r²SCAN+rVV10 with HSE06 band edges gives the ScPtSb (110)/hexagonal MoTe$_{2}$ (0001) heterojunction a valence offset (film less substrate) of 1.08 eV and a conduction offset (film less substrate) of 0.649 eV.
r²SCAN+rVV10 with HSE06 band edges gives P-6m2 InSe(0001) on P4mm PbTiO3(100) a valence offset (film less substrate) of 0.47 eV and a conduction offset (film less substrate) of -1.28 eV.
r²SCAN+rVV10 with HSE06 band edges gives the As$_{2}$Te$_{3}$ (100)/Ta$_{3}$N$_{5}$ (001) heterojunction, coincidence cell 2 a valence offset (film less substrate) of 0.110 eV and a conduction offset (film less substrate) of -1.46 eV.
r²SCAN+rVV10 with HSE06 band edges gives the Ca$_{2}$PI (0001)/InAs (111)A heterojunction a valence offset (film less substrate) of 0.67 eV and a conduction offset (film less substrate) of 2.70 eV.
r²SCAN+rVV10 with HSE06 band edges gives the PrOI (001)/Ag$_{2}$ZnSiS$_{4}$ (010) heterojunction (remark: 4f levels left out) a valence offset (film less substrate) of -0.236 eV and a conduction offset (film less substrate) of 1.10 eV.
r²SCAN+rVV10 with HSE06 band edges gives F-43m ScPdSb(100) on P4/nmm LaOCl(001) a valence offset (film less substrate) of 4.70 eV and a conduction offset (film less substrate) of -0.501 eV.
r²SCAN+rVV10 with HSE06 band edges gives the NaErS$_{2}$ (10$\bar{1}$4)/PbClF (001) heterojunction (remark: 4f levels left out) a valence offset (film less substrate) of 1.65 eV and a conduction offset (film less substrate) of 0.497 eV.
r²SCAN+rVV10 with HSE06 band edges gives the BiGaO$_{3}$ (010)/La$_{4}$Ti$_{3}$O$_{12}$ (0001) heterojunction a valence offset (film less substrate) of 0.760 eV and a conduction offset (film less substrate) of -0.794 eV.
r²SCAN+rVV10 with HSE06 band edges gives P-3m1 TiS2(0001) on Cmc21 Mg2PN3(100) a valence offset (film less substrate) of 0.52 eV and a conduction offset (film less substrate) of -4.02 eV.
r²SCAN+rVV10 with HSE06 band edges predicts that the CaMg$_{2}$Bi$_{2}$ (0001)/BaMoO$_{4}$ (001) heterojunction has a valence offset (film less substrate) of 5.42 eV and a conduction offset (film less substrate) of 0.468 eV.
r²SCAN+rVV10 with HSE06 band edges gives the HfS$_{2}$ (0001)/Ba$_{2}$ZnN$_{2}$ (101) heterojunction a valence offset (film less substrate) of -1.04 eV and a conduction offset (film less substrate) of -0.373 eV.
r²SCAN+rVV10 with HSE06 band edges gives the LaGaO$_{3}$ (001)/ZnTe (110) heterojunction a valence offset (film less substrate) of -3.02 eV and a conduction offset (film less substrate) of 0.45 eV.